Within r2SCAN meta-GGA, Zr2ON2 (I4/mmm) (at 300 K) is found to have a cubic anharmonic force as a percentage of the harmonic force at classical thermal displacements of 12, a four-phonon scattering as a percentage of all scattering of heat-carrying phonons of 13 and a percentage of lattice thermal conductivity from wave-like tunnelling of 1.
Within r²SCAN+rVV10, a film of pyrochlore-type lanthanum zirconate (110) on cubic ruthenium aluminide (110) (remark: this method missed its lab check) is found to have a film electronic permittivity (out-of-plane) of 4.48.
Within r2SCAN meta-GGA, tetragonal Ni2S2Tl (I4/mmm, tetragonal) is found to have an antiferromagnetic-to-paramagnetic transition temperature of 379 K, a MFA critical temperature Tc of 1010 K, a Weiss temperature of 977 K and an energy span of the magnon dispersion of 894 meV.
Within PET-OMat-S (machine-learned potential), tetragonal AlCrV2 (P4_2/mmc, tetragonal) is found to have a C11 of 119.3 GPa, a C12 of 203.8 GPa, a C13 of 106.8 GPa, a C33 of 283.3 GPa, a C44 of 50.05 GPa and a largest normal-mode wavenumber at the simulation cell's Brillouin-zone center of 382.0 1/cm.
Within r²SCAN+U+rVV10, rhombohedral Cl8CsRbV2 (R-3, rhombohedral) is found to have an ab-plane effective electron mass of 19 m0 and an electron effective mass along the c axis of 16 m0.
orthorhombic AlBaCu (Pnma, orthorhombic) was studied in r2SCAN meta-GGA, where its CIELAB lightness equals 80, its a* equals 3, its CIE b* equals 1 and its chroma C* equals 4.
Positive charge carriers (holes) in monoclinic C3GaNSi3 (Pm, monoclinic) was studied in r²SCAN + SOC, where its maximum PF/τ at 300 K equals 7.4 ×10¹⁰ W/(m K² s), its maximum PF/τ at 600 K equals 28 ×10¹⁰ W/(m K² s) and its maximum PF/τ at 900 K equals 54 ×10¹⁰ W/(m K² s).
orthorhombic Al5Ni6Ti (Immm, orthorhombic) was studied in r2SCAN meta-GGA, where its titanium 3d occupation number per atom equals 2.9, its normalized first moment of the occupied Ti 3d projected density of states about EF equals -2.78 eV, its nickel 3d occupation number per atom equals 8.9, its normalized first moment of the occupied Ni 3d projected density of states about EF equals -2.48 eV, its aluminum 3p occupation number per atom equals 2.5 and its normalized first moment of the occupied Al 3p projected density of states about EF equals -4.35 eV.